Calculated properties

According to HSE06, chromium(II) orthosilicate (space group Fddd, orthorhombic) has a magnetic moment per formula unit of 0.00 μB. At the r2SCAN level, CdGaSbS (space group Pmn2$_{1}$, orthorhombic) shows a magnetic moment per formula unit of 0.00 μB. According to r²SCAN+rVV10, Li$_{2}$SrGeTe$_{4}$ (space group I$\bar{4}$2m, tetragonal) has a magnetic moment per formula unit of 0.00 μB. At the LDA level, zirconium nitride iodide (space group P2$_{1}$/m, monoclinic) shows a magnetic moment per formula unit of 0.00 μB. At the r²SCAN+rVV10 level, Mg$_{4}$SnO$_{5}$ (space group C2, monoclinic) shows a magnetic moment per formula unit of 0.00 μB. At the r²SCANh level, Cr$_{3}$B$_{4}$ (space group Immm, orthorhombic) (remark: in its own antiferromagnetic order) shows a magnetic moment per formula unit of 0.00 μB. According to r2SCAN, LaAg$_{2}$Bi$_{2}$ (space group P4/nmm, tetragonal) has a magnetic moment per formula unit of 0.00 μB. At the PBE+U level, Eu$_{3}$Pt$_{4}$Al$_{4}$ (space group Cmcm, orthorhombic) (remark: another spin order may be lower) shows a magnetic moment per formula unit of 21.6 μB.